Calculated properties

We ran PBEsol on a Ti substitutional on vanadium (Ti_{V}) in V2AlF9 [P-3m1] (on 1 of 6 sublattice sites) and found that its average DOS within approximately ±0.4 eV of the Fermi level is 0.402 states/eV per atom, its spin polarisation near the Fermi level is 98.30 %, its M_tot per cell is 11 μB and its largest atomic spin magnetic moment is 1.682 μB.

We ran rMS-RPBEl on La2Pt8P [Amm2] (+2.4% uniaxial strain along [100], other dimensions held) and found that its average DOS within approximately ±0.4 eV of the Fermi level is 0.466 states/eV per atom.